Calculated properties

| crystal | space group | system | functional | V/N [Å³ per atom] |
|---|---|---|---|---|
| TiGaTe₂ | #194 | - | DFT (r2SCAN) | 26.0 |
| (Bi₀.₆₃₉In₀.₃₆₁)₂Se₃ | #166 | configurationally random alloy | r2SCAN+rVV10 | 27.9 |
| Zn₆Hf₂Y | #191 | - | DFT (r2SCAN) | 17.4 |
| TiSc₂B₆ | #191 | - | DFT (PBEsol) | 9.3 |
| Sn₂AgNi₂Pd | #65 | under biaxial strain of +2.4% in the (100) plane | hybrid DFT (HSE06) | 18.2 |
| Li4Mg2HgTl | P-4m2 | - | DFT (r2SCAN) | 18.9 |
| Ga₂₄Th₁₀RbCs₄ | #25 | - | r2SCAN+rVV10 | 29.2 |
| WO₂Br₂ | #123 | - | DFT (r2SCAN) | 25.1 |
| Pd₂HfAg | #123 | - | hybrid DFT (HSE06) | 17.0 |
| Nb₂HfP | #63 | under biaxial strain of +4.5% in the (001) plane | DFT (PBEsol) | 17.9 |
| Ni4AlPSe4 | R-3m | - | r2SCAN+rVV10 | 16.4 |
| In₅Rh₆Sc | #65 | - | DFT (r2SCAN) | 16.4 |
| AuYO₂ | #194 | - | MACE-MPA-0 (machine-learned potential) | 17.1 |
| NbGaO₃ | #29 | - | DFT (r2SCAN) | 13.1 |
| CuPdPtCo | #216 | - | r2SCAN+rVV10 | 13.3 |
| GaNaGe | #194 | - | DFT (r2SCAN) | 23.4 |
| Bi₁₆AgYLu₁₄O₄₈ | #1 | - | r2SCANh | 15.5 |
| MoC | #194 | - | DFT (PBEsol) | 11.7 |
| Rb6Mg5Br2Cl14 | I4mm | - | r2SCAN+rVV10 | 26.2 |
| Ge₂SbAs₃ | #55 | - | r2SCAN+rVV10 | 25.2 |
| Y₃LaK₄Te₈ | #166 | - | r2SCAN+rVV10 | 35.8 |
| CoZrMg | #63 | at p = 6 GPa | r2SCAN+rVV10 | 17.0 |
| YLaN₂ | #123 | - | DFT (r2SCAN) | 16.8 |
| LaLi₃Te₃ | #148 | - | r2SCAN+rVV10 | 29.4 |